Computed values

| compound | space group | method | remark | result |
|---|---|---|---|---|
| CuAuTeSe3 | P21/m | HSE06 + SOC | - | Seebeck coefficient S (undoped, DOS scattering, 300 K) -179 μV K⁻¹; Seebeck coefficient S (undoped, DOS scattering, 600 K) -134 μV K⁻¹; Seebeck coefficient S (undoped, DOS scattering, 900 K) -126 μV K⁻¹ |
| monoclinic sodium antimony disulfide | - | r2SCAN + SOC | - | Seebeck coefficient S (undoped, DOS scattering, 600 K) 765 μV K⁻¹; Seebeck coefficient S (undoped, DOS scattering, 900 K) 475 μV K⁻¹ |
| MgCd2O3 | P-3m1 | r2SCAN + SOC | The undoped crystal's own electrons and holes change the coefficient by 10 μV/K or more up to 10¹⁸ per cm³ at 900 K, and the second set's often at heavier doping and lower temperature too. Those values hang on the gap, and on giving electrons and holes the same relaxation time. r2SCAN usually makes a gap too narrow. HSE06 gives these bands a gap of 2.08 eV | Seebeck coefficient S (undoped, DOS scattering, 900 K) -609 μV K⁻¹ |
| Pd1 Si1 Ti1 | Pnma | r2SCAN + SOC | The undoped crystal's own electrons and holes change the coefficient by 10 μV/K or more up to 10²¹ per cm³ at 300 K, up to 10²¹ at 600 K and up to 10²¹ at 900 K, and the second set's often at heavier doping and lower temperature too. Those values hang on the overlap, and on giving electrons and holes the same relaxation time. HSE06 gives these bands no gap | Seebeck coefficient S (undoped, DOS scattering, 300 K) -32 μV K⁻¹; Seebeck coefficient S (undoped, DOS scattering, 600 K) -26 μV K⁻¹; Seebeck coefficient S (undoped, DOS scattering, 900 K) -15 μV K⁻¹ |
| As3 Ge2 P1 Zn2 | C2 | r2SCAN + SOC | The undoped crystal's own electrons and holes change the coefficient by 10 μV/K or more up to 10¹⁸ per cm³ at 900 K, and the second set's often at heavier doping and lower temperature too. Those values hang on the gap, and on giving electrons and holes the same relaxation time. r2SCAN usually makes a gap too narrow. HSE06 gives these bands a gap of 1.30 eV | Seebeck coefficient S (undoped, DOS scattering, 600 K) -677 μV K⁻¹; Seebeck coefficient S (undoped, DOS scattering, 900 K) -427 μV K⁻¹ |
| Nb1 Sb1 Si1 | P4/nmm | HSE06 + SOC | - | Seebeck coefficient S (undoped, DOS scattering, 300 K) -12 μV K⁻¹; Seebeck coefficient S (undoped, DOS scattering, 600 K) -17 μV K⁻¹; Seebeck coefficient S (undoped, DOS scattering, 900 K) -17 μV K⁻¹ |
| Hg2 Mg1 S1 Se2 | Cmc21 | HSE06 + SOC | - | Seebeck coefficient S (undoped, DOS scattering, 900 K) -672 μV K⁻¹ |
| Ga2Te2S | Imm2 | r2SCAN + SOC | - | Seebeck coefficient S (undoped, DOS scattering, 900 K) -531 μV K⁻¹ |